DFT results

Crystal, Symmetry, System, Theory, Remark, Result
Ca₂MnO₆Sb, "P-1, No. 2", T = 600 K, r2SCAN+U, -, third- to second-order force ratio F_3/F_2 in percent at classical thermal displacements 21; percentage share of four-phonon interactions in the scattering of heat-conducting phonons 17; coherence contribution to lattice thermal conductivity in percent 29
Cl₈Hg₃Mg, "R-3m, No. 166", -, r2SCAN+rVV10, -, theoretical band gap 2.56 eV
X2-Sc2SiO5, C2/c, -, r²SCAN, -, maximum polar LO phonon wavenumber 1051 cm^-1
LaRh2Al2, I4/mmm, -, r²SCAN, -, interband imaginary permittivity ε″ at 3 eV 14; interband imaginary permittivity ε″ at 5 eV 5.6
AgAu₂In₂Pd, "C2, No. 5", -, HSE, "doubtful: the cells may differ in a second way, such as a distortion that only some of them made, so their differences needn't come from the stated change", formation energy from the elements -0.26 eV atom⁻¹
Al₃Au₂Ca₂In (001) surface, "Cm, No. 8", terminated by Ca over Au, r²SCAN, -, work function 2.76 eV
C₃Nb₂Zr₂, "C2/m, No. 12", -, GGA-PBEsol, -, electronic density of states near the Fermi level (within about 0.2 eV) 0.305 states/eV per atom
As₁₀Cs₃Ga₁₃, "R-3, No. 148", -, r2SCAN+rVV10, -, mass density 5.46 g/cm^3; formation energy ΔE_cp relative to the most competing phases 17 meV per atom; atomisation energy per atom 3.21 eV atom⁻¹
CCrTa, "P4/mmm, No. 123", -, r²SCAN, -, mass density 11.36 g/cm^3; formation energy ΔE_cp relative to the most competing phases 50 meV per atom; atomisation energy per atom 6.76 eV atom⁻¹; total density of states (TDOS) at E_F 0.17 per eV per atom
Cs2Pa2PuTe6, C2/m, -, r2SCAN+rVV10, -, μ_0M_s 0.19 T; spin polarization P at the Fermi energy 100 %
B₃MoV, "Amm2, No. 38", "Amm2 ordering, 56% unlike pairs", HSE12s, -, electronic density of states near the Fermi level (within about 0.4 eV) 0.294 states/eV per atom
largely disordered Pb3Mg on amorphous Al2O3 with 2 O/nm² between them, -, -, r2SCAN with HSE06 band edges, a learned potential made the glass; doubtful, φ_Bp 4.274 eV
O₆RaSnW, "P2₁/m, No. 11", -, r²SCAN, -, formation energy from the elements -2.36 eV atom⁻¹
C₂CaK₂O₆, "R-3m, No. 166", electrons as charge carriers, HSE06+SOC, -, largest ratio of power factor to scattering time at 300 K with a thermopower of at least 100 μV/K in magnitude 3.5 ×10¹⁰ W/(m K² s); largest ratio of power factor to scattering time at 600 K with a thermopower of at least 100 μV/K in magnitude 12 ×10¹⁰ W/(m K² s)
AgHO₆V₂, "C2/c, No. 15", -, r²SCAN, -, V_zz(Ag) -4.25 ×10²¹ V/m²; η_Q(Ag) 0.89; V_zz(V) -3.72 ×10²¹ V/m²; η_Q(V) 0.35; abs(C_Q) for V 4.67 MHz; highest NQR transition frequency for V 0.989 MHz
AsGaSeSi, "P3m1, No. 156", -, r2SCAN+rVV10, -, elastic shear modulus 21.5 GPa; Young's modulus E 53.2 GPa; Poisson's ratio (μ) 0.24; mass density 4.39 g/cm^3; bulk modulus −V(∂P/∂V) 24.4 GPa; elastic anisotropy index Aᵁ 5.9